DFT results

LDA (VWN) predicts that Sn2As2Te5 (space group P-3m1) has a calculated lowest direct bandgap of 0.210 eV.
HSE06 gives triclinic MgHgGe<sub>2</sub>As<sub>3</sub>P (space group P1) a calculated lowest direct bandgap of 0.920 eV and a hole conductivity effective mass (directional harmonic mean) of 0.161 m_e.
r2SCAN gives MnFeAl2 (space group Pmmm) a slope of ln(magnetic moment) vs. ln(volume) of 1.07 and a K of 113 GPa.
r2SCAN gives SrMg2Au2 (space group I4/mmm) (remark: metallic, and in good metals electrons carry most of the heat) a Pugh's ratio B/G of 2.92, a longitudinal speed of sound of 3.33 km s⁻¹, a transverse elastic wave velocity v<sub>t</sub> of 1.61 km s⁻¹, a Debye velocity of 1.81 km s⁻¹, a characteristic Debye temperature Θ of 188 K and a minimal lattice thermal conductivity (k<sub>min</sub>) of 0.44 W/(m·K).
PBEsol gives orthorhombic Ti<sub>3</sub>Ni<sub>4</sub>Ge<sub>2</sub>Si<sub>2</sub> (space group Immm) (biaxially strained by +2% in the (001) plane) a volume of 13.4 Å³ per atom.
PET-MAD-S 1.6+D3(BJ) (machine-learned potential) gives orthorhombic PbCd<sub>4</sub>Se<sub>5</sub> (space group Imm2) a volume of 30.3 Å³ per atom.
r2SCAN+U predicts that monoclinic TlMoF<sub>6</sub> (space group C2/m) has an average molybdenum spin moment with its induced spin polarisation included of 1 μ_B.
r2SCAN gives orthorhombic CaPdGa<sub>2</sub>Ge (space group Imm2) a Pd quadrupolar coupling constant C<sub>Q</sub> (absolute value) of 47.6 MHz, a highest Pd NQR frequency of 14.2 MHz, a principal EFG component V<sub>zz</sub> at the Ge site of -2.33 ×10²¹ V/m², a Ge quadrupolar asymmetry parameter η<sub>Q</sub> of 0.87, a Ge quadrupolar coupling constant C<sub>Q</sub> (absolute value) of 11.0 MHz and a highest Ge NQR frequency of 1.72 MHz.
r2SCAN with HSE06 band edges predicts that Sb replacing Ge in tetragonal ordered Sn<sub>0.5</sub>Ge<sub>0.5</sub>O<sub>2</sub> (space group I4<sub>1</sub>md) (growth conditions most conducive to defect formation) (remark: further charges may be stable) has a ΔE<sub>f</sub>(q = +1) with the Fermi energy at the VBM of -2.70 eV.
r2SCAN+rVV10 predicts that the cubic ZrN(100)/cubic ZnSe(110) interface has a shortest film–substrate distance of 2.74 Å and an interface dipole potential step ΔV of -2.23 eV.
r2SCAN+rVV10 predicts that the orthorhombic ZnSiN<sub>2</sub>(010)/orthorhombic GeAsSe(001) interface has a work of separation (WoS) of 0.65 J m⁻², a shortest film–substrate distance of 2.56 Å and an interface dipole potential step ΔV of 1.01 eV.
r2SCAN gives orthorhombic ZrVCo (space group Amm2) a Zr 4d partial density of states at the Fermi level per eV per Zr atom of 0.62, a V 3d partial density of states at the Fermi level per eV per V atom of 0.84 and a Co 3d partial density of states at the Fermi level per eV per Co atom of 0.76.
r2SCAN+rVV10 with HSE06 band edges predicts that N replacing S in tetragonal RbNaS (space group P4/nmm) has a zero-phonon line for hole capture in charge state -1 of 2.84 eV, a d<sub>FC</sub> (hole capture, initial charge state -1) of 0.56 eV, an avg. phonon energy (h⁺ capture at q = -1) of 26 meV, a lower bound on the HR factor for hole capture at charge -1 of 21.2, a classical energy barrier for hole capture by multiphonon emission at charge -1 of 2.34 eV and a PL band maximum ħω_max for radiative capture of a VBM hole in charge state -1 of 2.29 eV.
r2SCAN with hybrid band edges predicts that amorphous Zr0.6Ba0.4O1.6 on 4H-SiC (remark: a learned potential made the glass; this method failed a lab check: barrier for electrons) has an electron tunneling barrier of 0.598 eV.
r2SCAN+U predicts that trigonal TlBaVF<sub>6</sub> (space group P3m1) has a magnetic moment at the V site of 1.53 μ_B.
LDA gives Ge replacing Al (site 4 of 5) in rhombohedral TiCuAl<sub>5</sub> (space group R3m) (1 out of 20) a density of states within about 0.4 eV of the Fermi energy of 0.572 states/eV per atom.
r2SCAN gives orthorhombic K<sub>4</sub>Mg<sub>2</sub>SnGe (space group Amm2) an average atomic basin volume of potassium from Bader analysis of 26.6 Å3, an average atomic basin volume of magnesium from Bader analysis of 19.1 Å3, an average atomic basin volume of tin from Bader analysis of 80.3 Å3 and an average atomic basin volume of germanium from Bader analysis of 71.7 Å3.
HISS predicts that Ni3SnN (space group Pm-3m) (+1.5% biaxial strain in the (111) plane) has a lowest optical-branch frequency at the BZ center (negative for an imaginary mode) of 67.76 cm^-1.
r2SCAN gives orthorhombic HfIn<sub>5</sub> (space group Cmmm) (remark: without LO-TO splitting) a maximum zone-center phonon frequency (no LO-TO splitting) of 152 cm^-1.
r2SCAN predicts that the (100) surface of FeSb2O6 (space group P42/mnm) (4.7 Å film) has a density of states within about 0.2 eV of the Fermi energy of 0.172 states/eV per atom and a spin polarization ratio near the Fermi energy of -58.47 %.
r2SCAN+rVV10 gives P-43m Cu3NbSe4(110) on Pm-3m BaSnO3(110), fit 2 a work of separation (WoS) of 1.14 J m⁻², a shortest film–substrate distance of 1.93 Å and an interface dipole potential step ΔV of 0.274 eV.
diffusion Monte Carlo on cohesion (with LDA's fixed nodes) predicts that cubic Ca<sub>6</sub>ZrO<sub>8</sub> (space group Fm-3m) has an E<sub>coh</sub> (DMC) of 5.873 eV atom⁻¹.
r2SCAN gives Zr<sub>2</sub>InN MAX phase (+0.75% uniaxial strain parallel to [0001]) a volume of 17.5 Å³ per atom.
r2SCAN predicts that Ti2Ni2Ag (space group P4/mbm) has a formation energy from the elements of -0.28 eV atom⁻¹.
PET-OMat-S+D3(BJ) (machine-learned potential) gives rhombohedral CsK<sub>2</sub>Ag<sub>3</sub>Sb<sub>2</sub> (space group R-3m) (remark: without LO-TO splitting) a maximum zone-center phonon frequency (no LO-TO splitting) of 199 cm^-1.
r2SCAN gives Ba2ZnNbO6 (space group Fm-3m) a 400–700 nm absorption cross section per volume of a sphere in water in the small-particle limit of 2.1 μm²/μm³ and a 700–1350 nm absorption cross section per volume of a sphere in water in the small-particle limit of 28 μm²/μm³.
r2SCAN gives monoclinic CsCrP<sub>2</sub>S<sub>7</sub> (space group C2) a conduction-band effective mass of 5.30 m_e.
WC predicts that rhombohedral ordered Cs<sub>0.5</sub>K<sub>0.5</sub>H (space group R3m) has a calculated lowest direct bandgap of 2.568 eV.
r2SCAN gives orthorhombic ScNiB<sub>2</sub> (space group Pnma) a L* of 80, a CIELAB a* of 1, a CIELAB b* of 11 and a CIE 1976 a,b chroma of 11.
r2SCAN with HSE06 band edges predicts that rhombohedral ZnAlPSe (space group R3m) has a p-type Fermi-level pinning energy relative to the valence band maximum of 0.64 eV and an n-type pinning energy below the conduction band minimum of 0.60 eV.
r2SCAN gives orthorhombic Ba<sub>3</sub>Pt<sub>2</sub>Ag<sub>3</sub> (space group Cmcm) a first-neighbor distance r(Ag–Ag) of 2.72 Å, a shortest Pt–Ag bond length of 2.73 Å, a shortest Ba–Ag bond length of 3.34 Å and a shortest Ba–Pt bond length of 3.34 Å.
r2SCAN+rVV10 shifted to the HSE06 gap gives rhombohedral InSbO<sub>3</sub> (space group R-3) a n<sub>∞</sub> of 1.99, a high-frequency dielectric constant of 3.95, an optical constant n at 589 nm of 2.05, a long-wavelength refractive-index anisotropy of 0.115, an optical birefringence at 589 nm of 0.125 and a ν<sub>d</sub> of 21.